DFT-r2SCAN run on TaFeRhPt [Pmmm] finished: net moment = 1.9 μB per formula unit
r²SCAN+rVV10 run on Na2Mo3Te4 [P-1] finished: net magnetic moment = 0.00 μB per formula unit
DFT-r2SCAN run on monazite-type calcium sulfate finished: magnetic moment = 0.00 μB per formula unit
DFT-PBE run on HfCoNiSi2 [I-4m2] (remark: other calculations of this phase find no net moment) finished: net moment = 0.67 μB per formula unit
DFT-PBEsol run on La2NiAlO6 [P4/mmm] (remark: doubtful) finished: total magnetic moment = 0.35 μB per formula unit
DFT-PBE run on Co3Ir [Pm-3m] finished: net magnetic moment = 5.31 μB per formula unit
DFT-r2SCAN run on Nd3Ag4Si4 [Immm] (remark: 4f moments left out) finished: total spin moment = 0.00 μB/formula unit
WC run on Nb2FeMn [Fm-3m] (remark: other calculations of this phase find no net moment) finished: net magnetic moment = 0.94 μB/formula unit
DFT-r2SCAN run on Co2Cu3In5 [P3m1] (remark: another spin order may be lower) finished: magnetic moment = 2.93 μB/formula unit
DFT-r2SCAN run on K2FeRuO6 [R3m] (remark: another spin order may be lower) finished: total spin moment = 1.83 μB per formula unit
r²SCAN+U run on La2NiPdO6 [P2_1/c] finished: magnetic moment per formula unit = 0.00 μB
r²SCAN+rVV10 run on Y2PdSn [Fm-3m] finished: net magnetic moment per formula unit = 0.00 μB